PBEsol+DMFT run on cubic MgRh2 [#227] finished: Sommerfeld parameter γ = 9.432 mJ/(mol K²)